Computed values

formula	symmetry	method	remark	computed band gap Eg [eV]
C6 Mn2 P6 Ru1	P-31m	PBEsol+SOC	not the ground state	0.00